Calculations on SnAgYTe3 [P2_1/m] with r2SCAN+rVV10 yield a main component Vzz of the EFG tensor at Ag of -1.18 ×10²¹ V/m², an asymmetry parameter of the electric field gradient at Ag of 0.50, a main component Vzz of the EFG tensor at Y of -1.49 ×10²¹ V/m², an asymmetry parameter of the electric field gradient at Y of 0.78, a main component Vzz of the EFG tensor at Sn of -5.40 ×10²¹ V/m² and an asymmetry parameter of the electric field gradient at Sn of 0.45.
Calculations on RhV3Ta4 [P4/mmm] with r2SCAN meta-GGA yield a main component Vzz of the EFG tensor at Ta of 3.48 ×10²¹ V/m², an asymmetry parameter of the electric field gradient at Ta of 0.54, a magnitude of the Ta quadrupole coupling constant of 267 MHz, a highest zero-field quadrupole resonance frequency of the Ta nuclei of 55.4 MHz, a main component Vzz of the EFG tensor at Rh of 2.18 ×10²¹ V/m² and an asymmetry parameter of the electric field gradient at Rh of 0.00.
Calculations on ZnRhNi2N [P4/mmm] with r2SCAN meta-GGA yield a main component Vzz of the EFG tensor at Zn of 3.47 ×10²¹ V/m², an asymmetry parameter of the electric field gradient at Zn of 0.00, a magnitude of the Zn quadrupole coupling constant of 10.2 MHz, a highest zero-field quadrupole resonance frequency of the Zn nuclei of 3.07 MHz, a main component Vzz of the EFG tensor at N of 0.87 ×10²¹ V/m² and an asymmetry parameter of the electric field gradient at N of 0.00.
With r2SCAN meta-GGA, we obtain for Ir2S3 [R-3c] a main component Vzz of the EFG tensor at S of -4.69 ×10²¹ V/m², an asymmetry parameter of the electric field gradient at S of 0.11, a magnitude of the S quadrupole coupling constant of 7.87 MHz and a highest zero-field quadrupole resonance frequency of the S nuclei of 3.94 MHz.
Calculations on Rb2Cd2Te2S [C2/m] with r2SCAN+rVV10 yield a main component Vzz of the EFG tensor at Te of -13.5 ×10²¹ V/m², an asymmetry parameter of the electric field gradient at Te of 0.61, a main component Vzz of the EFG tensor at S of 13.5 ×10²¹ V/m², an asymmetry parameter of the electric field gradient at S of 0.06, a magnitude of the S quadrupole coupling constant of 22.6 MHz and a highest zero-field quadrupole resonance frequency of the S nuclei of 11.3 MHz.
With r2SCAN+rVV10, we obtain for GdKSiSe4 [P2_1] a main component Vzz of the EFG tensor at K of 0.86 ×10²¹ V/m², an asymmetry parameter of the electric field gradient at K of 0.36, a magnitude of the K quadrupole coupling constant of 1.26 MHz, a highest zero-field quadrupole resonance frequency of the K nuclei of 0.644 MHz, a main component Vzz of the EFG tensor at Gd of -7.10 ×10²¹ V/m² and an asymmetry parameter of the electric field gradient at Gd of 0.73.
Calculations on AlPd4NiP [P4/mmm] with r2SCAN meta-GGA yield a main component Vzz of the EFG tensor at Ni of -2.74 ×10²¹ V/m², an asymmetry parameter of the electric field gradient at Ni of 0.00, a magnitude of the Ni quadrupole coupling constant of 10.7 MHz, a highest zero-field quadrupole resonance frequency of the Ni nuclei of 5.37 MHz, a main component Vzz of the EFG tensor at Al of -0.68 ×10²¹ V/m² and an asymmetry parameter of the electric field gradient at Al of 0.00.
With r2SCAN meta-GGA, we obtain for Ta2Ca3O8 [Cmce] a main component Vzz of the EFG tensor at Ta of -2.92 ×10²¹ V/m², an asymmetry parameter of the electric field gradient at Ta of 0.81, a magnitude of the Ta quadrupole coupling constant of 224 MHz and a highest zero-field quadrupole resonance frequency of the Ta nuclei of 44.5 MHz.
Calculations on Zr2Co2Si [Cmmm] with r2SCAN meta-GGA yield a main component Vzz of the EFG tensor at Zr of -3.81 ×10²¹ V/m², an asymmetry parameter of the electric field gradient at Zr of 0.47, a magnitude of the Zr quadrupole coupling constant of 16.2 MHz, a highest zero-field quadrupole resonance frequency of the Zr nuclei of 4.68 MHz, a main component Vzz of the EFG tensor at Co of 8.76 ×10²¹ V/m² and an asymmetry parameter of the electric field gradient at Co of 0.30.
With r2SCAN meta-GGA, we obtain for GaAu3Pd6 [P2_1/m] a main component Vzz of the EFG tensor at Ga of 2.37 ×10²¹ V/m², an asymmetry parameter of the electric field gradient at Ga of 0.36, a magnitude of the Ga quadrupole coupling constant of 9.82 MHz and a highest zero-field quadrupole resonance frequency of the Ga nuclei of 5.02 MHz.
With r2SCAN meta-GGA, we obtain for Zn17CaBa [R3m] a main component Vzz of the EFG tensor at Ca of -0.12 ×10²¹ V/m², an asymmetry parameter of the electric field gradient at Ca of 0.00, a magnitude of the Ca quadrupole coupling constant of 0.118 MHz and a highest zero-field quadrupole resonance frequency of the Ca nuclei of 0.025 MHz.
With r2SCAN+rVV10, we obtain for Rb2PuSnSe4 [P2/m] a main component Vzz of the EFG tensor at Sn of 1.46 ×10²¹ V/m² and an asymmetry parameter of the electric field gradient at Sn of 0.05.